{"formula": "CrGeTe2", "sg": "Pnnm", "xc": "LDA", "conventional cell volume [Å³]": 193.1, "number of atoms in the cell": 8}
{"formula": "RbLaSnBr6", "sg": "P312", "xc": "MACE-MPA-0 (machine-learned potential)", "conventional cell volume [Å³]": 402.8, "number of formula units Z": 1}